PbHgS (Cmme) by r²SCAN+rVV10 -> M_tot per f.u. 0.00 Bohr magnetons
SrRuO3 (P63/mmc) by LDA -> M_tot per f.u. 0.01 Bohr magnetons